r²SCAN run on F8 Ge1 K2 Rb1 in P2/m finished: electron effective mass along the a axis = 12 m₀
HISS run on Ir1 O1 Sc3 in Cmcm finished: electronic DOS in a window of about ±0.4 eV centered on the Fermi energy = 0.475 states/eV per atom
r²SCAN run on Na2Ba2YB3N6 in Fmmm, (100) surface (remark: may be polar) finished: surface energy γ = 1.14 J m⁻²
GGA-PBEsol run on Au1 Zn4 Zr1 in P6/mmm finished: electronic DOS in a window of about ±0.2 eV centered on the Fermi energy = 0.409 states/eV per atom, arithmetic mean of the Voigt and Reuss shear moduli = 50.73 GPa, VRH Young's modulus = 133.8 GPa, C11 = 211.7 GPa, C12 = 76.31 GPa, C13 = 86.18 GPa
r²SCAN run on Cu3 Fe1 Zn4 in P4/mmm finished: main component Vzz of the EFG tensor at Fe = 5.13 ×10²¹ V/m², Fe-site field-gradient asymmetry parameter = 0.00
r²SCAN run on Mg3PdAu in Cmcm finished: volume = 17.4 Å³ per atom
DFT-LDA run on RuAg in P3m1 finished: electronic DOS in a window of about ±0.2 eV centered on the Fermi energy = 1.034 states/eV per atom, largest atomic spin magnetic moment = 0.002 μ_B
r²SCAN run on LaAu2Sn2 in I4/mmm finished: ε1 at 633 nm = -1.5, imaginary part of the dielectric function at 633 nm = 21
r²SCAN run on Co1 Rh1 Ti4 in P4/mmm finished: mean net atomic charge of Ti from Bader analysis = 0.83 e, mean net atomic charge of Co from Bader analysis = -1.44 e, mean net atomic charge of Rh from Bader analysis = -1.61 e
PBEsol+DMFT run on Hf2FeIr in Fm-3m, Zr substituting for Hf, 1 in 16 finished: long-time d-shell moment in the paramagnet (maximum over sites) = 1.082 μ_B, largest instantaneous d-shell moment m_inst = 1.921 μ_B
r²SCAN with spin–orbit coupling run on VTe2 in R3m finished: orbital moment of V for c-axis magnetisation = -0.012 μ_B
r²SCAN+U run on Mn1 Ni1 O8 Se2 in P-3m1 finished: magnetization M = 0.00 Bohr magnetons per atom